Computed values

Formula; Space group; Case; Functional; Electronic specific heat coefficient [mJ/(mol K²)]; expt.
Cr4Al11; P-1; -; PBEsol+DMFT; 89.10; -
BaNbB4; Cmmm; -; PBEsol+DMFT; 4.908; -
Rh5Co; P4/mmm; -; PBEsol+DMFT; 36.558; -
molybdenum monocarbide (MoC); Cmcm; at a pressure of 12 GPa; PBEsol+DMFT; 2.464; MoC (phase not stated) at ambient pressure: Sommerfeld coefficient = 4.4 mJ/(mol K²) (nearly stoichiometric, composition closest to 1:1)